DFT results

r²SCAN+U+rVV10 predicts that Mg3MnCl8 (space group R-3m) has a net magnetic moment of 0.00 μB per formula unit. DFT-LDA gives V2MnGaO6 (space group R3) (remark: another spin order may be lower) a net magnetic moment of 8.0 μB per formula unit. r2SCAN meta-GGA gives TiCr3Ge2C2 (space group P3m1) (remark: the magnetic order is undecided) a net magnetic moment of 1.81 μB per formula unit. DFT (PBE) predicts that copper chromium disulfide (CuCrS2) (space group R3m) has a net magnetic moment of 0.00 μB per formula unit. r²SCAN+U predicts that cerium vanadate (CeVO4) (space group I4_1/amd) (remark: in its own antiferromagnetic order) has a net magnetic moment of 0.00 μB per formula unit. r2SCAN meta-GGA predicts that Fe3Ir8 (space group C2/m) has a net magnetic moment of 3.18 μB per formula unit. DFT (PBEsol) predicts that Cu6ZnSn (space group P-6m2) has a net magnetic moment of 0.00 μB per formula unit. r²SCAN-L predicts that MnFePt3Ni3 (space group C2/m) (remark: another spin order may be lower) has a net magnetic moment of 9.81 μB per formula unit. r2SCAN meta-GGA gives L12 Ni3Pt (space group Pm-3m) a net magnetic moment of 2.66 μB per formula unit. r2SCAN meta-GGA predicts that Sr17Cu18AuP18 (space group C2) has a net magnetic moment of 0.00 μB per formula unit. DFT (PBE) predicts that antiperovskite La3InO (space group Pm-3m) has a net magnetic moment of 0.00 μB per formula unit. r2SCAN meta-GGA predicts that Na2MnBr2Cl2 (space group Cmmm) has a net magnetic moment of 0.00 μB per formula unit. r2SCAN meta-GGA gives LiHfAuZn (space group F-43m) a net magnetic moment of 0.00 μB per formula unit. r²SCAN+rVV10 gives Hg2CdO2(SO4) (space group P-1) a net magnetic moment of 0.00 μB per formula unit. r2SCAN meta-GGA gives LaThSi2 (space group Cmcm) a net magnetic moment of 0.00 μB per formula unit. r2SCAN meta-GGA predicts that IrGeAs (space group Pmn21) has a net magnetic moment of 0.00 μB per formula unit. r2SCAN meta-GGA gives Th2N2BrF (space group R3m) a net magnetic moment of 0.00 μB per formula unit. r2SCAN meta-GGA predicts that MoFe3Al2 (space group P-3m1) has a net magnetic moment of 0.00 μB per formula unit. r2SCAN meta-GGA gives Mg8FeGa8Al7O32 (space group C2) (remark: the magnetic order is undecided) a net magnetic moment of 5.00 μB per formula unit. r2SCAN meta-GGA predicts that SrMg2O3 (space group Immm) has a net magnetic moment of 0.00 μB per formula unit. r2SCAN meta-GGA predicts that Na2Sr2U3O12 (space group R-3m) has a net magnetic moment of 0.00 μB per formula unit. r2SCAN meta-GGA predicts that Fe3Co4Al (space group Im-3m) has a net magnetic moment of 14.87 μB per formula unit. HSEsol gives Mg8Te7S (space group P-43m) a net magnetic moment of 0.00 μB per formula unit. r²SCAN+rVV10 predicts that YAgTeS (space group P3m1) has a net magnetic moment of 0.00 μB per formula unit. r²SCAN+rVV10 predicts that AuGaHfS4 (space group Imma) has a net magnetic moment of 0.00 μB per formula unit. r2SCAN meta-GGA predicts that K2S2O7 (space group Imm2) has a net magnetic moment of 0.00 μB per formula unit. r2SCAN meta-GGA gives Cs2KCr3H12 (space group R-3m) a net magnetic moment of 0.00 μB per formula unit. LC-ωPBE gives ferric arsenate (FeAsO4) (space group C2) a net magnetic moment of 0.00 μB per formula unit. r2SCAN meta-GGA gives CaMnZnP (space group P4/nmm) a net magnetic moment of 0.00 μB per formula unit. r2SCAN meta-GGA gives Ti5TaC2N4 (space group Cmmm) a net magnetic moment of 0.00 μB per formula unit. r²SCAN+D4 predicts that AuICl2 (space group R3m) has a net magnetic moment of 0.00 μB per formula unit. DFT (PBE) gives 1T-CrTe2 (space group P-3m1) a net magnetic moment of 2.55 μB per formula unit.